First-principles data

1. CaBi2Se4 [R-3m]: r2SCAN+rVV10 bismuth 6s occupation number per atom 2.0, mean energy of the filled bismuth 6s states measured from the valence band edge -10.39 eV, bismuth 6p occupation number per atom 2.3, selenium 4p occupation number per atom 4.8, mean energy of the filled selenium 4p states measured from the valence band edge -2.30 eV